crystal; symmetry; method; remark; FM stabilisation energy against the most favourable competing order [meV per magnetic atom]
Ca2La4Ni3N6; Immm; DFT-r2SCAN; the magnetic order is undecided; -2